DFT results

formula; symmetry; case; theory; average volume per atom [Å³ per atom]
CePdSi; P6₃/mmc; -; DFT (r2SCAN); 21.3
Mn3Co20B6; Fm-3m; -; DFT (r2SCAN); 9.8
TaV₂P; Cmcm; -; DFT (r2SCAN); 13.9
BaLuP₂O₈; P3̄m1; +2% biaxial strain in the (0001) plane; HSE03+SOC; 16.2